Simulation summary

YPd (space group Pnma) by r2SCAN → unit cell volume (16 atoms) 357.0 Å³